DFT results

Within r²SCAN with HSE06 band edges, F on Se's site in Cu3PSe4 (Pmn21) (site 2a at 0 0.82 0.14, in the growth that favours it most) is found to have a defect formation energy at the valence band maximum (q = -1) of 1.84 eV.